{"compound": "LiSc4O5", "space_group": "I4/m, tetragonal", "method": "r2SCAN+rVV10", "reflectivity difference ΔR between polarisations at λ = 633 nm [points]": 17}
{"compound": "RaNbO3", "space_group": "P63/mmc, hexagonal", "method": "r²SCAN", "reflectivity difference ΔR between polarisations at λ = 633 nm [points]": 9}